At the DFT-r2SCAN level, Cd2 K1 [P6/mmm, hexagonal] shows a unit cell volume of 98.82 Å³, a number of formula units Z of 1 and a volume per atom of 32.94 Å³.
According to DFT-r2SCAN, As1 Ge1 Pt1 [P2/m, monoclinic] has a unit cell volume of 112.0 Å³ and a number of atoms in the cell of 6.
At the AM05 level, MoNi5Al4 [P4/mmm] shows a unit cell volume of 118.8 Å³, a number of formula units Z of 1 and a volume per atom of 11.88 Å³.
According to r2SCAN+rVV10, eta-MgZn2 [P63/mmc] has a unit cell volume of 190.0 Å³ and a number of atoms in the cell of 12.
At the PBE+U level, Bi1 Mn1 Mo1 O6 [C2, monoclinic] shows a unit cell volume (Z = 4) of 498.6 Å³ and a volume per atom of 13.85 Å³.
At the PET-OMat-S (machine-learned potential) level, Ca2 O5 Rb1 Ta1 [Immm, orthorhombic] shows a unit cell volume (18 atoms) of 270.5 Å³.
According to SCAN+rVV10, Cd1 Hg1 Mg1 Se1 Te2 [P1, triclinic] has a unit cell volume (Z = 1) of 189.0 Å³ and a volume per atom of 31.50 Å³.
According to r2SCAN+rVV10, Ga1 Pt2 Zn1 [P4/mmm, tetragonal] has a unit cell volume of 57.00 Å³ and a number of atoms in the cell of 4.
According to DFT-r2SCAN, Ti5TaB3 [C2/m] has a unit cell volume (36 atoms) of 528.8 Å³ and a volume per atom of 14.69 Å³.
According to optPBE-vdW, Ba4 Ni1 Zn1 [P4/mmm, tetragonal] has a unit cell volume of 239.3 Å³ and a number of formula units Z of 1.
According to r2SCAN+U, Cu1 O2 Rb3 [P2_1/c, monoclinic] has a unit cell volume of 564.5 Å³ and a number of formula units Z of 4.
At the vdW-DF-C09 level, Ge1 S2 Sn1 [P4/mmm, tetragonal] shows a unit cell volume (4 atoms) of 88.90 Å³ and a volume per atom of 22.22 Å³.
According to r2SCAN+rVV10, CuGaGeTe4 [I-4] has a unit cell volume (Z = 2) of 406.4 Å³.
According to r2SCANh, Ca7 Ge16 O40 Sn1 [Cm, monoclinic] has a unit cell volume (128 atoms) of 1389 Å³.
At the r2SCAN+D3(BJ)+SOC level, Si2 Y1 [P6/mmm, hexagonal] shows a unit cell volume of 56.33 Å³ and a number of atoms in the cell of 3.
According to PET-OMat-S (machine-learned potential), C3 Hf1 Si2 [Imm2, orthorhombic] has a unit cell volume of 146.3 Å³, a number of formula units Z of 2 and a volume per atom of 12.19 Å³.